Calculated properties

- rhombohedral Cu2Ga7Sc3 (space group R-3m, #166): r2SCAN volume 16.2 Å³/atom
- tetragonal TiW7 (space group P4/mmm, #123), (101)-oriented surface, top layer 2 W, then 2 W and 2 W: r2SCAN work function 4.24 eV
- cubic AlSb (space group F-43m, #216): HSEsol magnetic moment 0.00 μB/atom
- Pd4Pt3Ag (space group C2/m): r2SCAN formation energy -0.01 eV/atom